Simulation summary

According to r2SCAN, Y3Ir2Si2 (Cmcm) has a formation energy of -1.1 eV/atom.
At the HSE06 level, rhombohedral AgCu$_{2}$In$_{4}$ (No. 166) shows a formation energy of 0.0 eV/atom.
At the LDA level, monoclinic ordered Ga$_{0.5}$Al$_{0.5}$As$_{0.5}$P$_{0.25}$Sb$_{0.25}$ (No. 3) shows a formation energy of -0.3 eV/atom.
According to SevenNet-0 (machine-learned potential), monoclinic Cs$_{2}$S$_{4}$SnTh (No. 10) has a formation energy of -1.3 eV/atom.
According to r2SCAN, Ca3Pd4Si2 (C2/m) has a formation energy of -0.8 eV/atom.
At the r2SCAN level, hexagonal GaHfRh (No. 189) shows a formation energy of -0.9 eV/atom.
According to r2SCAN+U, Na2ZnU2(C2O4)6·4H2O (P-1, no. 2) has a formation energy of -1.6 eV/atom.
At the r2SCAN level, orthorhombic Ga$_{3}$Sr$_{2}$ (No. 63) shows a formation energy of -0.6 eV/atom.